DFT results

CaCeCoO4 (space group Aem2) | DFT (PBEsol) (remark: another spin order may be lower) | net moment: 0.93 μB/formula unit
La3Co2Al3 (space group No. 12) | r2SCAN meta-GGA | total magnetic moment: 0.00 μB per formula unit